Calculated properties

r2SCAN predicts that RbSO₂F (#11) has an electric field gradient V_zz at F of 17.0 ×10²¹ V/m² and an electric field gradient asymmetry η at the fluorine nucleus of 0.03.
r2SCAN+rVV10 gives Rb₂PtI₄ (#139) an electric field gradient V_zz at Rb of -0.98 ×10²¹ V/m², an electric field gradient asymmetry η at the rubidium nucleus of 0.00, a Rb quadrupolar coupling magnitude of 3.18 MHz, a highest Rb NQR frequency of 1.59 MHz, an electric field gradient V_zz at I of 58.1 ×10²¹ V/m² and an electric field gradient asymmetry η at the iodine nucleus of 0.16.
r2SCAN+U+rVV10 predicts that VF₄ (#12) has an electric field gradient V_zz at V of -4.41 ×10²¹ V/m², an electric field gradient asymmetry η at the vanadium nucleus of 0.72, a V quadrupolar coupling magnitude of 5.54 MHz and a highest V NQR frequency of 1.12 MHz.
r2SCAN gives La₂Ir₄GaP₃ (#115) an electric field gradient V_zz at La of -4.81 ×10²¹ V/m², an electric field gradient asymmetry η at the lanthanum nucleus of 0.84, a La quadrupolar coupling magnitude of 24.0 MHz, a highest La NQR frequency of 4.75 MHz, an electric field gradient V_zz at Ga of -6.23 ×10²¹ V/m² and an electric field gradient asymmetry η at the gallium nucleus of 0.00.
r2SCAN+U predicts that TiO (#187) has an electric field gradient V_zz at Ti of 1.53 ×10²¹ V/m², an electric field gradient asymmetry η at the titanium nucleus of 0.00, a Ti quadrupolar coupling magnitude of 9.14 MHz, a highest Ti NQR frequency of 1.96 MHz, an electric field gradient V_zz at O of 0.72 ×10²¹ V/m² and an electric field gradient asymmetry η at the oxygen nucleus of 0.00.
r2SCAN predicts that Mg₂ZrIn₃ (#65) has an electric field gradient V_zz at Mg of -0.59 ×10²¹ V/m², an electric field gradient asymmetry η at the magnesium nucleus of 0.79, a Mg quadrupolar coupling magnitude of 2.85 MHz, a highest Mg NQR frequency of 0.780 MHz, an electric field gradient V_zz at Zr of -2.27 ×10²¹ V/m² and an electric field gradient asymmetry η at the zirconium nucleus of 0.62.
r2SCAN+rVV10 gives C₁₆H₂₀Fe₄MoN₄O₂₀ (#121) an electric field gradient V_zz at N of -8.16 ×10²¹ V/m², an electric field gradient asymmetry η at the nitrogen nucleus of 0.43, a N quadrupolar coupling magnitude of 4.03 MHz, a highest N NQR frequency of 3.46 MHz, an electric field gradient V_zz at Fe of 8.70 ×10²¹ V/m² and an electric field gradient asymmetry η at the iron nucleus of 0.19.
r2SCAN+rVV10 predicts that Rb₂Sc₂PaSe₆ (#12) has an electric field gradient V_zz at Rb of -5.44 ×10²¹ V/m², an electric field gradient asymmetry η at the rubidium nucleus of 0.06, a Rb quadrupolar coupling magnitude of 17.5 MHz, a highest Rb NQR frequency of 8.78 MHz, an electric field gradient V_zz at Sc of 0.176 ×10²¹ V/m² and an electric field gradient asymmetry η at the scandium nucleus of 0.43.
r2SCAN gives Sc₄NiRh₂Ga (#166) an electric field gradient V_zz at Ga of 0.27 ×10²¹ V/m², an electric field gradient asymmetry η at the gallium nucleus of 0.00, a Ga quadrupolar coupling magnitude of 1.10 MHz and a highest Ga NQR frequency of 0.552 MHz.
r2SCAN predicts that CsY(BH₄)₄ (#88) has an electric field gradient V_zz at B of -0.73 ×10²¹ V/m², an electric field gradient asymmetry η at the boron nucleus of 0.19, a B quadrupolar coupling magnitude of 0.717 MHz and a highest B NQR frequency of 0.360 MHz.
r2SCAN+rVV10 predicts that HfCuBi (#51) has an electric field gradient V_zz at Hf of -21.2 ×10²¹ V/m², an electric field gradient asymmetry η at the hafnium nucleus of 0.55, a Hf quadrupolar coupling magnitude of 1724 MHz, a highest Hf NQR frequency of 358 MHz, an electric field gradient V_zz at Cu of 5.24 ×10²¹ V/m² and an electric field gradient asymmetry η at the copper nucleus of 0.99.
r2SCAN+rVV10 predicts that Cs₂LiTlBi₂ (#72) has an electric field gradient V_zz at Cs of -2.07 ×10²¹ V/m², an electric field gradient asymmetry η at the cesium nucleus of 0.29, a Cs quadrupolar coupling magnitude of 0.171 MHz, a highest Cs NQR frequency of 0.036 MHz, an electric field gradient V_zz at Li of -0.06 ×10²¹ V/m² and an electric field gradient asymmetry η at the lithium nucleus of 0.33.
r2SCAN predicts that Au₃In₂Bi (#63) has an electric field gradient V_zz at In of 4.09 ×10²¹ V/m², an electric field gradient asymmetry η at the indium nucleus of 0.39, an In quadrupolar coupling magnitude of 76.3 MHz, a highest In NQR frequency of 12.6 MHz, an electric field gradient V_zz at Bi of -15.6 ×10²¹ V/m² and an electric field gradient asymmetry η at the bismuth nucleus of 0.11.
r2SCAN gives ZnTiAs2O6 (Pm) an electric field gradient V_zz at Zn of 7.66 ×10²¹ V/m², an electric field gradient asymmetry η at the zinc nucleus of 0.11, a Zn quadrupolar coupling magnitude of 22.6 MHz, a highest Zn NQR frequency of 6.77 MHz, an electric field gradient V_zz at Ti of 5.64 ×10²¹ V/m² and an electric field gradient asymmetry η at the titanium nucleus of 0.54.
r2SCAN gives BaIn₂As₂O₇ (#155) an electric field gradient V_zz at Ba of -4.17 ×10²¹ V/m², an electric field gradient asymmetry η at the barium nucleus of 0.00, a Ba quadrupolar coupling magnitude of 23.8 MHz, a highest Ba NQR frequency of 11.9 MHz, an electric field gradient V_zz at In of -9.11 ×10²¹ V/m² and an electric field gradient asymmetry η at the indium nucleus of 0.00.
r2SCAN gives TiTaPd (#129) an electric field gradient V_zz at Ti of 0.27 ×10²¹ V/m², an electric field gradient asymmetry η at the titanium nucleus of 0.00, a Ti quadrupolar coupling magnitude of 1.62 MHz, a highest Ti NQR frequency of 0.346 MHz, an electric field gradient V_zz at Ta of -6.19 ×10²¹ V/m² and an electric field gradient asymmetry η at the tantalum nucleus of 0.00.
r2SCAN predicts that Ca₂MnN₃ (#64) has an electric field gradient V_zz at Mn of 0.94 ×10²¹ V/m², an electric field gradient asymmetry η at the manganese nucleus of 0.00, a Mn quadrupolar coupling magnitude of 7.53 MHz and a highest Mn NQR frequency of 2.26 MHz.
r2SCAN predicts that Sc5Ni2Te (I4/mcm) has an electric field gradient V_zz at Ni of 5.68 ×10²¹ V/m², an electric field gradient asymmetry η at the nickel nucleus of 0.24, a Ni quadrupolar coupling magnitude of 22.3 MHz, a highest Ni NQR frequency of 11.2 MHz, an electric field gradient V_zz at Te of 8.68 ×10²¹ V/m² and an electric field gradient asymmetry η at the tellurium nucleus of 0.00.
r2SCAN predicts that Zr4IrCu (Cmmm) has an electric field gradient V_zz at Cu of -4.11 ×10²¹ V/m², an electric field gradient asymmetry η at the copper nucleus of 0.04, a Cu quadrupolar coupling magnitude of 21.9 MHz and a highest Cu NQR frequency of 10.9 MHz.
r2SCAN+U gives CrNbVO₆ (#102) an electric field gradient V_zz at Cr of -1.18 ×10²¹ V/m², an electric field gradient asymmetry η at the chromium nucleus of 0.96, a Cr quadrupolar coupling magnitude of 4.27 MHz, a highest Cr NQR frequency of 2.44 MHz, an electric field gradient V_zz at Nb of 4.87 ×10²¹ V/m² and an electric field gradient asymmetry η at the niobium nucleus of 0.24.
r2SCAN+rVV10 gives C20H22N2O10 (P-1) an electric field gradient V_zz at N of 2.09 ×10²¹ V/m², an electric field gradient asymmetry η at the nitrogen nucleus of 0.74, a N quadrupolar coupling magnitude of 1.03 MHz and a highest N NQR frequency of 0.967 MHz.
r2SCAN predicts that ScFe₆Sn₆ (#191) has an electric field gradient V_zz at Sc of -0.51 ×10²¹ V/m², an electric field gradient asymmetry η at the scandium nucleus of 0.00, a Sc quadrupolar coupling magnitude of 2.69 MHz, a highest Sc NQR frequency of 0.577 MHz, an electric field gradient V_zz at Fe of 3.45 ×10²¹ V/m² and an electric field gradient asymmetry η at the iron nucleus of 0.88.
r2SCAN predicts that Co₅PdPt₂ (#139) has an electric field gradient V_zz at Pd of 4.00 ×10²¹ V/m², an electric field gradient asymmetry η at the palladium nucleus of 0.00, a Pd quadrupolar coupling magnitude of 63.8 MHz and a highest Pd NQR frequency of 19.1 MHz.
r2SCAN gives ZrPd₃Au₃ (#176) an electric field gradient V_zz at Zr of 0.72 ×10²¹ V/m², an electric field gradient asymmetry η at the zirconium nucleus of 0.00, a Zr quadrupolar coupling magnitude of 3.08 MHz, a highest Zr NQR frequency of 0.923 MHz, an electric field gradient V_zz at Pd of 5.61 ×10²¹ V/m² and an electric field gradient asymmetry η at the palladium nucleus of 0.32.